DFT results

r2SCAN+U gives the actinium bismuth nickel oxide Ac2BiNiO6 (C2/m, no. 12) a density of states at the Fermi energy including spin-orbit interaction of 0.13 per eV per atom.
r2SCAN meta-GGA predicts that Y2NbIr4Ge3 (P-4m2) has a density of states at the Fermi energy including spin-orbit interaction of 0.52 per eV per atom.
r2SCAN+rVV10 predicts that the hafnium zirconium bismuth antimonide HfZr3Bi2Sb2 (P3m1, no. 156) has a density of states at the Fermi energy including spin-orbit interaction of 0.35 per eV per atom.
r2SCAN meta-GGA gives Ba2Rh4Sn3Sb (P-4m2) a density of states at the Fermi energy including spin-orbit interaction of 0.62 per eV per atom.
r2SCAN meta-GGA gives intermetallic Pt2RhGa (P4/mmm, no. 123) a density of states at the Fermi energy including spin-orbit interaction of 0.69 per eV per atom.
r2SCAN meta-GGA gives intermetallic Mn2RhIr6 (C2/m, no. 12) a density of states at the Fermi energy including spin-orbit interaction of 0.88 per eV per atom and a cohesive energy Ec including the spin-orbit interaction of 5.77 eV atom⁻¹.
r2SCAN meta-GGA gives MgPtAsO6 (P-31c, no. 163) a density of states at the Fermi energy including spin-orbit interaction of 0.48 per eV per atom.
r2SCAN meta-GGA gives La3Pt2Ge4 (C2/m) a density of states at the Fermi energy including spin-orbit interaction of 0.45 per eV per atom.
r2SCAN meta-GGA predicts that Pt5Sb2 (Cmcm) has a density of states at the Fermi energy including spin-orbit interaction of 0.53 per eV per atom.
r2SCAN meta-GGA predicts that intermetallic Y2CoPtAl4 (Amm2, no. 38) has a density of states at the Fermi energy including spin-orbit interaction of 0.58 per eV per atom and a cohesive energy Ec including the spin-orbit interaction of 4.81 eV atom⁻¹.
r2SCAN meta-GGA predicts that MnRuRhSb (F-43m) has a density of states at the Fermi energy including spin-orbit interaction of 0.36 per eV per atom.
r2SCAN meta-GGA gives the hafnium zirconium carbide HfZr2C3 (C2/m, no. 12) a density of states at the Fermi energy including spin-orbit interaction of 0.13 per eV per atom and a cohesive energy Ec including the spin-orbit interaction of 7.70 eV atom⁻¹.
r2SCAN meta-GGA gives intermetallic PtCu6Ag (P4/mmm, no. 123) a density of states at the Fermi energy including spin-orbit interaction of 0.24 per eV per atom.
r2SCAN meta-GGA gives intermetallic BaPtZnIn2 (P4/nmm, no. 129) a density of states at the Fermi energy including spin-orbit interaction of 0.58 per eV per atom.
r2SCAN meta-GGA gives Hf4C2AsP (P-6m2) a density of states at the Fermi energy including spin-orbit interaction of 0.42 per eV per atom.
r2SCAN meta-GGA gives intermetallic Y11Ir4Zn9 (Cmmm, no. 65) a density of states at the Fermi energy including spin-orbit interaction of 0.52 per eV per atom and a cohesive energy Ec including the spin-orbit interaction of 4.03 eV atom⁻¹.
r2SCAN+rVV10 gives Pa2CCl2 (R-3m) a density of states at the Fermi energy including spin-orbit interaction of 0.42 per eV per atom.
r2SCAN meta-GGA gives intermetallic MoPt2 (Cmcm, no. 63) a density of states at the Fermi energy including spin-orbit interaction of 0.47 per eV per atom.
r2SCAN meta-GGA predicts that intermetallic Mg13Pt2 (P-1, no. 2) has a density of states at the Fermi energy including spin-orbit interaction of 0.35 per eV per atom and a cohesive energy Ec including the spin-orbit interaction of 2.45 eV atom⁻¹.
r2SCAN meta-GGA gives intermetallic LaTiIr (P4/nmm, no. 129) a density of states at the Fermi energy including spin-orbit interaction of 1.20 per eV per atom and a cohesive energy Ec including the spin-orbit interaction of 5.69 eV atom⁻¹.
r2SCAN meta-GGA predicts that intermetallic TiIr3Ga2 (Cmmm, no. 65) has a density of states at the Fermi energy including spin-orbit interaction of 0.55 per eV per atom.
r2SCAN meta-GGA predicts that intermetallic SrScAu2 (Fm-3m, no. 225) has a density of states at the Fermi energy including spin-orbit interaction of 0.79 per eV per atom.
r2SCAN meta-GGA gives the barium gold indium silicide BaAuIn2Si (I4mm, no. 107) a density of states at the Fermi energy including spin-orbit interaction of 0.31 per eV per atom.
r2SCAN meta-GGA gives intermetallic Fe2Sn13 (P-1, no. 2) a density of states at the Fermi energy including spin-orbit interaction of 0.44 per eV per atom.
r2SCAN meta-GGA predicts that intermetallic Sr2AuIn2 (C2/m, no. 12) has a density of states at the Fermi energy including spin-orbit interaction of 0.61 per eV per atom.
r2SCAN meta-GGA gives PdAuZn (I4mm) a density of states at the Fermi energy including spin-orbit interaction of 0.32 per eV per atom.
r2SCAN meta-GGA predicts that DyPdPb (P-62m) has a density of states at the Fermi energy including spin-orbit interaction of 0.31 per eV per atom.
r2SCAN meta-GGA gives Hf6ON (P-31c, no. 163) a density of states at the Fermi energy including spin-orbit interaction of 0.61 per eV per atom and a cohesive energy Ec including the spin-orbit interaction of 6.72 eV atom⁻¹.
r2SCAN meta-GGA gives intermetallic PdAg3Au4 (I4/mmm, no. 139) a density of states at the Fermi energy including spin-orbit interaction of 0.28 per eV per atom.
r2SCAN meta-GGA gives intermetallic Ni3RhPt4 (I4/mmm, no. 139) a density of states at the Fermi energy including spin-orbit interaction of 1.15 per eV per atom and a cohesive energy Ec including the spin-orbit interaction of 5.03 eV atom⁻¹.
r2SCAN meta-GGA predicts that CrV2Te3Se (Cm, no. 8) has a density of states at the Fermi energy including spin-orbit interaction of 0.28 per eV per atom.
r2SCAN meta-GGA predicts that the scandium hafnium tantalum nitride Sc3Hf4TaN8 (R-3m, no. 166) has a density of states at the Fermi energy including spin-orbit interaction of 0.27 per eV per atom and a cohesive energy Ec including the spin-orbit interaction of 7.07 eV atom⁻¹.